Crystal; Space group; Method; Result
Ag2Cu2O3; I41/amd; DFT (r2SCAN); "energy above the hull (EAH) 8 meV per atom; cohesive energy of the solid 3.66 eV per atom; D_calc 7.03 g/cm3"
ZrTaSnSe₆; P3m1, No. 156; DFT (r2SCAN); electronic density of states near the Fermi level (within about 0.2 eV) 0.293 states/eV per atom